Compound & Space group & Case & Theory & Result \\
\hline
(111)-oriented Mg1 N2 V1 surface & No. 13 & Mg1 N2 V1-terminated, with Mg1 N2 V1 beneath, from the bulk band edges & r2SCAN & VBM depth below vacuum 3.25 eV \\
Cl14 Hf1 K1 & No. 1 & - & r2SCAN+rVV10 & occupation n_3p per K atom 6.0; K 3p-band center vs. VBM (occupied states) -11.66 eV; occupation n_5d per Hf atom 2.4; occupation n_3p per Cl atom 5.1; Cl 3p-band center vs. VBM (occupied states) -1.97 eV \\